crystal  symmetry  case  method  B0 [GPa]
TiNbIr2  P4/mmm  -  r2SCAN  261
SrPt2B2C  #139  -  r2SCAN  179
Ac2PH2Cl  P-3m1  -  r2SCAN  56
La2Mg3Co2Al  #8  -  r2SCAN  53
Nb6WIr  #38  -  r2SCAN  219
TiPdSi  #62  -  PBEsol  182
Ti2Mn4Al3  P-3m1  -  r2SCAN  91
La5GaSe4  #87  -  r²SCAN+rVV10  68
CaSn3  #221  -  r2SCAN  50
Y3Pd2  R-3  -  LDA  80
RuIrNi3Al5  P-1  P-1 order with 67% unlike pairs  PET-OMat-S (machine-learned potential)  147
Rb2Cu2ZrS4  P42/mcm  -  r²SCAN+rVV10  37
FeCo2Pt6  #69  -  r2SCAN  235
LaPtSn2Si  #107  at the lattice parameters of LaPtGe2Si  r2SCAN  185
Ag3Al5S9  #9  -  r²SCAN+rVV10  57
YCoAl4  #51  -  r2SCAN  104
CsIn4As3Se2  #115  -  r²SCAN+rVV10  42
Fe5B2P  I4/mcm  -  r2SCAN  207
LiNb10O18  #14  -  r2SCAN  171
ordered In0.25Ga0.625Al0.125P  #156  -  PET-MAD-S 1.6 (machine-learned potential)  76
ScVTe2O8  P21/c  -  r²SCAN+rVV10  50
TiAu2  #191  -  PBEsol  174
Pt2B  #14  -  r2SCAN  244
ZnTi3N2  #194  -  r2SCAN  176